Simulation summary

[r²SCAN shifted to the HSE06 gap] K2Zr(BO3)2 (R-3m): static refractive index n(0) = 1.72, electronic dielectric constant = 2.95, n at 589 nm = 1.74, long-wavelength birefringence = 0.080, optical birefringence at 589 nm = 0.085, νd = 49
[r²SCAN+rVV10 shifted to the HSE06 gap] SrHgPaCl6 (P-31c, trigonal): static refractive index n(0) = 1.69, electronic dielectric constant = 2.85, n at 589 nm = 1.72, long-wavelength birefringence = 0.011, optical birefringence at 589 nm = 0.012, νd = 32
[r²SCAN+U+rVV10 shifted to the HSE06 gap] CrNpCl6 (C2/m, monoclinic): static refractive index n(0) = 2.55, electronic dielectric constant = 6.49, long-wavelength birefringence = 1.525, optical birefringence at 589 nm = 1.968, direct absorption onset at α = 1 μm⁻¹ = 1.32 eV, computed onset energy in excess of the band gap Eg = 0.00 eV
[r²SCAN shifted to the HSE06 gap] RhSbS (P213): static refractive index n(0) = 3.97, electronic dielectric constant = 15.8, n at 589 nm = 5.48, direct absorption onset at α = 1 μm⁻¹ = 1.82 eV, computed onset energy in excess of the band gap Eg = 0.32 eV, direct absorption onset at α = 10 μm⁻¹ = 1.91 eV